| Formula | Space group | System | Theory | Remark | Result |
|---|---|---|---|---|---|
| BaAg2SnSeS3 | P1 | - | r²SCAN+rVV10 | - | second-order elastic constant C24 4.8 GPa; second-order elastic constant C25 -4.2 GPa; second-order elastic constant C26 -6.1 GPa; second-order elastic constant C34 6.6 GPa; second-order elastic constant C35 -7.4 GPa; second-order elastic constant C36 -4.4 GPa |
| PdCoO2 (0001) [R-3m]/RbLaO2 (0001) [R-3m] | - | - | r²SCAN+rVV10 | this method failed a lab check: work of separation | work of interfacial separation 1.14 J m-2 |
| chalcopyrite silver selenogallate | - | temperature: 300, mass of: Ag, mass: 7.0 | Boltzmann equation in r²SCAN+rVV10, with Ag's mass set to 7 | - | mean phonon Γ/ω at room temperature (r2SCAN BTE, atomic mass of one species altered) 10.55 % |
| C9H9Br3 | P-1 | - | r²SCAN+rVV10 | - | average Bader charge of C -0.02 e; average Bader charge of H 0.05 e; average Bader charge of Br -0.09 e |
| Sc2Ru3Ir | P63/mmc | - | DFT-r2SCAN | - | imaginary dielectric function ε_2 (interband only) at 3 eV 19; imaginary dielectric function ε_2 (interband only) at 5 eV 8.5 |
| Tl2Te3O7 | P-1 | - | DFT-r2SCAN | - | shear modulus μ 14.7 GPa; Young's modulus 36.5 GPa; negative ratio of transverse to axial strain 0.24; mass per unit volume 6.77 g/cc; bulk modulus 22.2 GPa; universal elastic anisotropy index 1.6 |
| La3Pd2Ga3 | P-62m | - | DFT-r2SCAN | - | Drude plasma energy ħΩ_p 3.69 eV; Fermi-surface rms average of v_F 4.05 ×10⁵ m/s; figure of merit ρ_0λ 15.2 ×10⁻¹⁶ Ω m²; lowest Drude plasma frequency 2.90 eV; max. plasma freq. 4.90 eV; ρλ product along the best axis 8.55 ×10⁻¹⁶ Ω m² |
| Ti7Zn2In3 | Fmmm | - | DFT-r2SCAN | - | electron occupation of the 5p subshell per indium atom 2.8; occupied In 5p band center relative to the Fermi level -2.94 eV |
| Sr2MnSbO6 | I4/m | - | r²SCAN+U | - | mean combined spin moment of each Mn atom and the polarization it induces 4 μ_B |
| AcH2 (111) [Fm-3m]/BeO (11-20) [P63mc] | - | - | r²SCAN+rVV10 | this method failed a lab check: work of separation | work of interfacial separation 0.862 J m-2 |
| Fe2AlB2 | P4/mbm | - | DFT-r2SCAN | - | mean Bader basin volume V_Bader of Fe 10.6 Å^3; mean Bader basin volume V_Bader of Al 4.1 Å^3; mean Bader basin volume V_Bader of B 9.4 Å^3 |
| Y4IrTe | Pnma | - | DFT-r2SCAN | - | DOS(E_F) 0.68 per eV per atom |